Computed values

Task: estimate the DFT (r2SCAN) result for tetragonal Y₂Rh₂Pd (space group P4/mbm, No. 127) (remark: elastically unstable).
Answer: ρ_calc 8.29 g/cc

Task: estimate the a learned potential result for Al₂₅.₆Si₁₂O₆₂.₄ glass.
Answer: volumetric mass density 2.676 g/cc, number density n 79.549 atoms/nm³ and cation coordination number (average) 4.282

Q: What does DFT (r2SCAN) give for orthorhombic Ru₃CdAl₄ (space group Pmmm, No. 47)?
A: The ρ_calc is 7.688 g/cc, the mean NN distance is 2.553 Å, the lattice parameter along the a axis is 3.101 Å, the lattice parameter b is 4.252 Å, the unit-cell parameter c is 8.576 Å and the average Cd-site bond length (14 nearest neighbors) is 2.847 Å.

Q: What does DFT (r2SCAN) give for glassy nickel-yttrium (77 at.% Ni and 23 at.% Y) (remark: a learned potential made the glass)?
A: The density d is 7.52 g/cc.

Task: estimate the DFT (r2SCAN) result for hexagonal PtIn (space group P6₃/mmc, No. 194).
Answer: ρ_calc 12.66 g/cc, formation energy with respect to competing phases -34 meV atom⁻¹, cohesion energy 4.67 eV/atom and density of states at the Fermi level 0.30 per eV per atom

Task: estimate the DFT (r2SCAN) result for rhombohedral ZnSiN₂ (space group R3̄m, No. 166).
Answer: ρ_calc 5.91 g/cc, formation energy with respect to competing phases 485 meV atom⁻¹ and cohesion energy 4.41 eV/atom

Q: What does r²SCAN+U give for hollandite TiO2 (space group I4/m)?
A: The ρ_calc is 3.43 g/cc and the formation energy with respect to competing phases is 65 meV atom⁻¹.
When it is measured, the density is 3.46 g/cm³ (hollandite TiO2(H)).

Q: What does r²SCAN+rVV10 give for rhombohedral Po?
A: The ρ_calc is 9.52 g/cc.
Experiment gives Po (R-3m) a density of 9.5 g/cm³ (β).